- Al<sub>2</sub>SmLa<sub>3</sub> (P2<sub>1</sub>/m): r2SCAN atomic volume 30.1 Å³/atom
- LaZn5 (P6/mmm): PBEsol (remark: without LO-TO splitting) highest-frequency Γ mode without LO–TO splitting 222 cm⁻¹
- PdMnLa<sub>2</sub>O<sub>6</sub> (P2<sub>1</sub>/c): r²SCAN+U atomic volume 12.7 Å³/atom
- MnAgNaTe<sub>2</sub> (P3m1): r2SCAN volumetric mass density 5.30 g/cm3, formation energy ΔE<sub>cp</sub> relative to the most competing phases -4 meV per atom, cohesion energy 2.98 eV atom⁻¹